Task: estimate the MACE-MPA-0 (machine-learned potential) result for SrZn2GaSi [I4mm] (+1.6% uniaxial strain along [100]).
Answer: lowest optical phonon at the zone centre (negative if imaginary) 54.50 cm⁻¹

Q: What does r2SCAN give for Li9La2As5 [P6_3mc]?
A: The energy of formation is -1.06 eV per atom.